Ba2CaP2 [P21/c] by G₀W₀@r²SCAN, before the exciton → one-shot GW bandgap before subtracting the exciton binding energy 2.47 eV
AlF4 [I4_1/amd] by G₀W₀@r²SCAN, before the exciton → one-shot GW bandgap before subtracting the exciton binding energy 11.27 eV
O13Te5Y2 [P-1] by G₀W₀@r²SCAN, before the exciton → one-shot GW bandgap before subtracting the exciton binding energy 4.93 eV